| Formula | Symmetry | Theory | Result |
|---|---|---|---|
| wurtzite MgS | P63mc | TM | volume of the conventional unit cell 89.41 Å³; number of formula units Z 2; volume per atom 22.35 Å³ |
| Cd₃Zn₃Se₂Te₄ | P3m1 | SevenNet-0 (machine-learned potential) | volume of the conventional unit cell 368.7 Å³; number of formula units Z 1 |
| Pb₂Sn₂S₃Se | R3m | PET-OMAD-S (machine-learned potential) | volume of the conventional unit cell (hexagonal axes, 24 atoms) 607.4 Å³ |
| TeO3 | Pnnm | r2SCAN+rVV10 | volume of the conventional unit cell (16 atoms) 186.7 Å³ |